DFT results

Rb4TlNi3F12 [Im-3m, No. 229]; r2SCAN+U; electrons per atom (filled shells, Ni 3d): 8.1; band centre from the valence band top (filled shells, Ni 3d): -3.48 eV; electrons per atom (filled shells, F 2p): 5.7; band centre from the valence band top (filled shells, F 2p): -4.22 eV
Ti3Nb [I4/mmm, No. 139]; r2SCAN meta-GGA; electrons per atom (filled shells, Ti 3d): 2.9; band centre from the Fermi level (filled shells, Ti 3d): -1.28 eV; electrons per atom (filled shells, Nb 4d): 4.6; band centre from the Fermi level (filled shells, Nb 4d): -1.55 eV
KFeAlF6 [C2/c]; r2SCAN+U; electrons per atom (filled shells, K 3p): 6.0; band centre from the valence band top (filled shells, K 3p): -12.38 eV; electrons per atom (filled shells, Fe 3d): 6.1; band centre from the valence band top (filled shells, Fe 3d): -3.29 eV; electrons per atom (filled shells, Al 3p): 0.5; band centre from the valence band top (filled shells, Al 3p): -6.45 eV
YbCd(OH)2Br2 [P3m1]; r2SCAN+rVV10; electrons per atom (filled shells, Yb 5d): 1.0; band centre from the Fermi level (filled shells, Yb 5d): -6.01 eV; electrons per atom (filled shells, Yb 4f): 13.7; band centre from the Fermi level (filled shells, Yb 4f): -0.37 eV; electrons per atom (filled shells, Cd 4d): 10; band centre from the Fermi level (filled shells, Cd 4d): -10.14 eV
full-Heusler ScPd2Pb; r2SCAN meta-GGA; electrons per atom (filled shells, Pb 6p): 3.0; band centre from the Fermi level (filled shells, Pb 6p): -3.27 eV
MnNbVSe4 [Cm, No. 8]; r2SCAN meta-GGA; electrons per atom (filled shells, Se 4p): 4.6; band centre from the Fermi level (filled shells, Se 4p): -3.98 eV
Cu2AsS4 [I-42m, No. 121]; r2SCAN meta-GGA; electrons per atom (filled shells, Cu 3d): 9.6; band centre from the Fermi level (filled shells, Cu 3d): -2.28 eV; electrons per atom (filled shells, As 4s): 1.5; band centre from the Fermi level (filled shells, As 4s): -13.14 eV; electrons per atom (filled shells, As 4p): 2.7; electrons per atom (filled shells, S 3p): 4.6
Ta7Ru6B8 [P6/m, No. 175]; r2SCAN meta-GGA; electrons per atom (filled shells, Ta 5d): 3.9; band centre from the Fermi level (filled shells, Ta 5d): -3.93 eV; electrons per atom (filled shells, Ru 4d): 7.2; band centre from the Fermi level (filled shells, Ru 4d): -3.54 eV; electrons per atom (filled shells, B 2p): 2.5; band centre from the Fermi level (filled shells, B 2p): -5.28 eV
C12H5N5O2S6 [P-1, No. 2]; r2SCAN+rVV10; electrons per atom (filled shells, N 2p): 3.1; band centre from the valence band top (filled shells, N 2p): -5.72 eV; electrons per atom (filled shells, S 3p): 3.5; band centre from the valence band top (filled shells, S 3p): -5.19 eV
La2Mg2Zn15 [R-3m, No. 166]; r2SCAN meta-GGA; electrons per atom (filled shells, La 5d): 3.4; band centre from the Fermi level (filled shells, La 5d): -1.95 eV; electrons per atom (filled shells, La 4f): 0.2; band centre from the Fermi level (filled shells, La 4f): -1.44 eV; electrons per atom (filled shells, Zn 3d): 10; band centre from the Fermi level (filled shells, Zn 3d): -7.59 eV
Ba6Au5Bi [Immm, No. 71]; r2SCAN meta-GGA; electrons per atom (filled shells, Ba 5p): 6.0; band centre from the Fermi level (filled shells, Ba 5p): -14.34 eV; electrons per atom (filled shells, Au 5d): 9.9; band centre from the Fermi level (filled shells, Au 5d): -4.44 eV; electrons per atom (filled shells, Bi 6s): 1.9; band centre from the Fermi level (filled shells, Bi 6s): -10.38 eV
BaPbSe2 [Pmm2]; r2SCAN+rVV10; electrons per atom (filled shells, Ba 5p): 6.0; band centre from the valence band top (filled shells, Ba 5p): -11.98 eV; electrons per atom (filled shells, Pb 6s): 1.9; band centre from the valence band top (filled shells, Pb 6s): -7.21 eV; electrons per atom (filled shells, Pb 6p): 1.7; electrons per atom (filled shells, Se 4p): 5.0
YCo2Ge2 [P4/nmm, No. 129]; r2SCAN meta-GGA; electrons per atom (filled shells, Ge 4p): 3.0; band centre from the Fermi level (filled shells, Ge 4p): -3.46 eV
SrMg2CoGa [P4/mmm]; r2SCAN meta-GGA; electrons per atom (filled shells, Co 3d): 8.1; band centre from the Fermi level (filled shells, Co 3d): -2.06 eV; electrons per atom (filled shells, Ga 4s): 1.6; band centre from the Fermi level (filled shells, Ga 4s): -6.24 eV; electrons per atom (filled shells, Ga 4p): 3.2; band centre from the Fermi level (filled shells, Ga 4p): -2.22 eV
FeTa2Se6 [C2/m]; r2SCAN+rVV10; electrons per atom (filled shells, Fe 3d): 6.5; band centre from the Fermi level (filled shells, Fe 3d): -3.12 eV; electrons per atom (filled shells, Ta 5d): 3.8; electrons per atom (filled shells, Se 4p): 4.4; band centre from the Fermi level (filled shells, Se 4p): -3.46 eV
Ba2GdO4 [I4/mmm, No. 139]; r2SCAN meta-GGA; electrons per atom (filled shells, Ba 5p): 5.9; band centre from the Fermi level (filled shells, Ba 5p): -11.25 eV; electrons per atom (filled shells, Gd 5d): 1.5; band centre from the Fermi level (filled shells, Gd 5d): -2.47 eV; electrons per atom (filled shells, Gd 4f): 7.0; band centre from the Fermi level (filled shells, Gd 4f): -2.44 eV